1. Gd2Si2O7 [P21/c]: r2SCAN shifted to the HSE06 gap refractive index nb at 589 nm 1.80, 589 nm refractive index along an indicatrix axis inclined at 34° to a 1.81, refractive index at 589 nm at 52° to the c axis 1.82